TiRh8 (I4/mmm), (411) face by r2SCAN meta-GGA => surface energy 2.39 J/m2
chalcopyrite CuFeS2 by r2SCAN meta-GGA => electrons per atom (filled shells, Cu 3d) 9.7, band centre from the valence band top (filled shells, Cu 3d) -2.03 eV, electrons per atom (filled shells, Fe 3d) 6.2, band centre from the valence band top (filled shells, Fe 3d) -3.93 eV, electrons per atom (filled shells, S 3p) 4.9, band centre from the valence band top (filled shells, S 3p) -3.83 eV
Gd3GaO6 (Cmc21) by r2SCAN meta-GGA (remark: the magnetic order is undecided) => largest atomic moment 6.86 μB, magnetisation 0.00 T, lead of parallel spins over the best other order -3 meV per magnetic atom
Pt3Zn (I4/mmm) by r2SCAN meta-GGA => states at Fermi level with spin-orbit coupling 0.69 per eV per atom, cohesive energy with spin-orbit coupling 4.57 eV/atom